DFT results

formula & symmetry & case & method & result \\
\hline
Na2CoSnO4 & P2/m, no. 10 & substitutional Bi on the Sn site (Bi(Sn)), 1 out of 4 & PBEsol+DMFT & largest lasting magnetic moment of any d shell in the paramagnetic regime 2.904 μB; largest instantaneous d-electron local moment 2.933 μB \\
Fe9(PO4)8 & P-1 & - & r2SCAN+U & E_hull 78 meV per atom; ρ 3.33 g/cm³ \\